Simulation summary

Sc9ZrIn2 [P4/mmm] by DFT (PBEsol) => incompressibility 66 GPa
Ti6AgIn5 [Cmmm] by DFT (r2SCAN) => incompressibility 101 GPa
full-Heusler Ti₂FeAl [Fm3̄m, #225] by DFT (PBEsol) => incompressibility 139 GPa
Sr₂MgZn₃Sn₄ [P4̄m2, #115] by DFT (r2SCAN) => incompressibility 51 GPa
Mo₄Ni₂C [Fd3̄m, #227] by DFT (r2SCAN) => incompressibility 289 GPa
MgCuAgZn [F4̄3m, #216] by DFT (r2SCAN) => incompressibility 94 GPa
spinel Lu₂CdSe₄ by r²SCAN+rVV10 => incompressibility 63 GPa
Ca₂Ga₂Se₂S₃ [P3̄m1, #164] by r²SCAN+rVV10 => incompressibility 39 GPa
MnV₅(PO₄)₆ [P1, #1] by r²SCAN+U => incompressibility 130 GPa
La₄NiCu₃ [Pm, #6] by DFT (r2SCAN) => incompressibility 52 GPa
Sr₂CuAgP₂ [P6̄m2, #187] by PET-OMat-S (machine-learned potential) => incompressibility 54 GPa
Mg₃₀FeVO₃₂ [P4/mmm, #123] by r²SCAN+U => incompressibility 168 GPa
brownmillerite Sr₂In₂O₅ [Ima2, #46] by DFT (r2SCAN) => incompressibility 111 GPa
Hf₆Ni₈Be₁₅ [Fm3̄m, #225] by DFT (PBEsol) => incompressibility 157 GPa
V₂BC [Amm2, #38] by DFT (PBEsol) => incompressibility 319 GPa
Ba2La2Sb2O [I4/mmm] by r²SCAN+rVV10 => incompressibility 50 GPa
Cu2SnSSe2 [Cmc21] by MACE-MPA-0 (machine-learned potential) => incompressibility 53 GPa
UCr₄C₄ [I4/m, #87] by SevenNet-l3i5 (machine-learned potential) => incompressibility 177 GPa
Dy₂Sn₂O₇ [Fd3̄m, #227] by DFT (r2SCAN) => incompressibility 190 GPa
Ba₂S₃ [I4₁md, #109] by r²SCAN+rVV10 => incompressibility 40 GPa
Ba₁₂Ag₆Sn [Im3̄, #204] by DFT (r2SCAN) => incompressibility 16 GPa
Mg2HgSe2Te [Cm] by PET-MAD-S 1.6 (machine-learned potential) => incompressibility 43 GPa
HfTaCN [P4/mmm, #123] by DFT (r2SCAN) => incompressibility 307 GPa
Sr₃Ga₂N₄ [C2/c, #15] by DFT (r2SCAN) => incompressibility 98 GPa
GaSbTe [Pnma, #62] by DFT (r2SCAN) => incompressibility 16 GPa
NaCa₁₄Ru(O₂)₁₆ [C2/m, #12] by DFT (r2SCAN) => incompressibility 95 GPa
Ir3PtSn4 [R3] by DFT (r2SCAN) => incompressibility 151 GPa
Cd₃Mg₂STe₄ [Cm, #8] by DFT (r2SCAN) => incompressibility 42 GPa
GeAs₄Se₇ [P3̄m1, #164] by r²SCAN+rVV10 => incompressibility 42 GPa
Ca2GaIrO6 [P21/c] by DFT (r2SCAN) => incompressibility 181 GPa
TaNbZn₄Ga₂ [P4/mmm, #123] by DFT (r2SCAN) => incompressibility 144 GPa
Ca₅Mg₃ [Cmmm, #65] by DFT (r2SCAN) => incompressibility 23 GPa